Calculated properties

compound; symmetry; case; functional; remark; result; observed
P-3m1 PtS2(0001) on F-43m GaN(110); -; -; r2SCAN+rVV10 with HSE06 band edges; -; "valence offset (film less substrate) 0.40 eV; conduction offset (film less substrate) -1.41 eV"; -
TlHg2UCl6; #225; -; HSE06 hybrid DFT; -; sizes of the largest moments within atomic spheres (U) 1.07 μB; -
Cs3ZnH5; #140; -; r2SCAN meta-GGA; -; distance to the next valence band 1.05 eV; -
TlNiTi2S6; #162; -; r2SCAN meta-GGA; the magnetic order is undecided; net magnetic moment 0.10 μB/atom; -
orthorhombic GdAlO3(001) with a cubic Nb3Sn(110) overlayer; -; -; r2SCAN+rVV10; this method failed a lab check: work of separation; work of separation 2.40 J/m²; -
SnTaS3; #62; -; r2SCAN+rVV10; -; "width of hyperbolic range 0.41 eV; mean interband ε2 from 800 to 2500 nm 5.5"; -
GeCl3; #148; at p = 4 GPa; rev-vdW-DF2; -; "onset of strong absorption (10 per μm) 3.375 eV; reflectance at 589 nm 13.88 %; refractive index at 589 nm 2.188; extinction coefficient at 589 nm 0.000; refractive index at 193 nm 2.403; extinction coefficient at 193 nm 0.656"; -
monoclinic Ga2Se3(010) with a tetragonal Pd4Se(110) overlayer; -; -; r2SCAN+rVV10; this method failed a lab check: work of separation; work of separation 1.81 J/m²; -
B2AsP; P-4m2; As vacancy, in the growth that favours it most; r2SCAN with HSE06 band edges; further charges may be stable; formation energy with Fermi level in mid gap 5.36 eV; -
Ba4Sc3TcO12; #123; -; r2SCAN meta-GGA; -; net magnetic moment 0.00 μB/atom; -
MoC; #63; same cell size and shape as MoB; DFT-LDA; -; theoretical band gap 0.00 eV; unstrained MoC (phase not stated): band gap = 0 eV (a metal, no gap)
Hf2N2Se; #194; -; HSE06 hybrid DFT; -; theoretical band gap 1.45 eV; -